Computed values

We ran r²SCAN on double perovskite NaCa2IO6 and found that its formation energy is -2.0 eV/atom.